Computed values

compound & space group & method & result \\
\hline
Ta$_3$NbMo$_2$ & P4/mmm, #123 & SCAN & unit-cell volume 100.8 Å³; number of formula units Z 1; volume per atom 16.80 Å³ \\
TaVMn & Cmcm, #63 & r2SCAN meta-GGA & unit-cell volume 166.1 Å³; number of formula units Z 4 \\
CoFeCr$_4$S$_8$ & F$\bar{4}$3m, #216 & r2SCAN meta-GGA & unit-cell volume 978.3 Å³; number of formula units Z 4 \\
Cu$_2$AlGaO$_4$ & P$\bar{3}$m1, #164 & r2SCAN meta-GGA & unit-cell volume (8 atoms) 84.20 Å³ \\
MgIn$_2$N$_2$ & R$\bar{3}$m, #166 & DFT (PBE) & unit-cell volume (hexagonal axes) 224.5 Å³; number of atoms in the cell 15 \\
Ta$_2$NiS$_5$ & Cmcm, #63 & optB88-vdW & unit-cell volume (32 atoms) 636.2 Å³ \\
SnZnSSe & R3m & PET-MAD-S 1.6 (machine-learned potential) & unit-cell volume (hexagonal axes) 331.6 Å³; number of formula units Z 3 \\
Zr3NiB3 & Cmcm & r2SCAN meta-GGA & unit-cell volume (Z = 4) 360.1 Å³ \\
Sc$_2$B$_3$N$_5$ & P2$_1$, #4 & r2SCAN meta-GGA & unit-cell volume 774.4 Å³; number of formula units Z 8 \\
V$_3$GeN & Cmcm, #63 & r2SCAN meta-GGA & unit-cell volume 234.6 Å³; number of atoms in the cell 20; volume per atom 11.73 Å³ \\
Ba5As2OSe & P4/mmm & WC & unit-cell volume 303.4 Å³; number of atoms in the cell 9 \\
Ba$_2$ZnO$_2$Br$_2$ & C2/m, #12 & DFT (PBEsol) & unit-cell volume (Z = 2) 336.9 Å³ \\